{"compound": "monoclinic VZn₂Al", "space_group": "No. 12", "method": "PBEsol+DMFT", "electronic heat capacity coefficient γ [mJ/(mol K²)]": 4.464}
{"compound": "cubic RuCd₆", "space_group": "No. 225", "method": "PBEsol+DMFT", "electronic heat capacity coefficient γ [mJ/(mol K²)]": 9.177}